{"formula": "CsNbBr6", "sg": "C2/c", "xc": "r²SCAN+rVV10", "m_h* along a [m_e]": 1.8, "hole mass along the b-axis [m_e]": 5.3, "hole effective mass m_h* normal to the (001) plane [m_e]": 7.5}
{"formula": "SrHgSn", "sg": "Cmc21", "case": "neutral Hg vacancy, 24-atom cell", "xc": "r2SCAN meta-GGA", "mean density of states in a window of roughly ±0.4 eV centred on E_F [states/eV per atom]": 0.319}